First-principles data

InGdLi (P63/mmc, No. 194) by r2SCAN → magnetic moment 8.00 μB per formula unit
Pu2Tl3Br8 (C2/m, No. 12) by r2SCAN+rVV10 → magnetic moment 11.00 μB per formula unit
Mo3FeCo2B3 (Amm2) by PBEsol (remark: another spin order may be lower) → magnetic moment 1.87 μB per formula unit
Ga2RbGe (I4/mmm, No. 139) by r2SCAN+rVV10 → magnetic moment 0.00 μB per formula unit
α-AlCe3 by rVV10 → magnetic moment 1.99 μB per formula unit
YTlSe4 (P4/nbm, No. 125) by r2SCAN → magnetic moment 0.00 μB per formula unit
SrAu10Zn2 (Fmmm) by r2SCAN → magnetic moment 0.00 μB per formula unit
HgK2O2 (I4/mmm, No. 139) by r2SCAN → magnetic moment 0.00 μB per formula unit
Pd9VNb2 (P4/mmm, No. 123) by r2SCAN → magnetic moment 0.00 μB per formula unit
ZnHgRb2F6 (Fm-3m, No. 225) by PBE0 → magnetic moment 0.00 μB per formula unit
Ca3Tl4O9 (C2/m, No. 12) by r2SCAN → magnetic moment 0.00 μB per formula unit
Li4U3Bi4 (P-3m1) by PBE → magnetic moment 0.00 μB per formula unit
LuLa2Si2 (P4/mbm, No. 127) by r2SCAN → magnetic moment 0.00 μB per formula unit
VInTlO4 (P-3m1, No. 164) by PBE+U → magnetic moment 0.00 μB per formula unit
CoAu2F8 (P21/c) by r2SCAN+U → magnetic moment 0.00 μB per formula unit
Ga4SrSe7 (Pmn21, No. 31) by r2SCAN+rVV10 → magnetic moment 0.00 μB per formula unit
PbBi2S4 (P-6) by r2SCAN+rVV10 → magnetic moment 0.00 μB per formula unit
Al9Nb3Ti4 (P4/mmm, No. 123) by r2SCAN → magnetic moment 0.00 μB per formula unit
La2SnTe3 (P-4m2) by PBEsol → magnetic moment 0.00 μB per formula unit
ZnMgP (P-3m1, No. 164) by r2SCAN → magnetic moment 0.00 μB per formula unit
TaBaSe3 (P63/mmc, No. 194) by r2SCAN+rVV10 → magnetic moment 0.00 μB per formula unit
Pt3Co3FeMn (R-3m, No. 166) by PBEsol (remark: doubtful; another spin order may be lower) → magnetic moment 12.00 μB per formula unit
ClO2RuF6 (P2/c, No. 13) by r2SCAN+rVV10 → magnetic moment 0.00 μB per formula unit
Heusler AlTiCo2 by BLYP → magnetic moment 1.0 μB per formula unit